{"formula": "Si0.85Ti0.15O2 glass", "xc": "r2SCAN with HSE06's shift", "remark": "a learned potential made the glass", "calculated Tauc gap [eV]": 5.375, "refractive index at 633 nm": 1.552}
{"formula": "BaSrZnP2", "sg": "Cmc21", "xc": "r2SCAN and r2SCAN+rVV10", "remark": "signs depend on the cell's orientation", "Pockels coefficient (r33) [pm/V]": 2.00, "Pockels coefficient (r23) [pm/V]": -0.81, "Pockels coefficient (r13) [pm/V]": -0.69, "Pockels coefficient (r51) [pm/V]": -0.54, "Pockels coefficient (r42) [pm/V]": -0.12}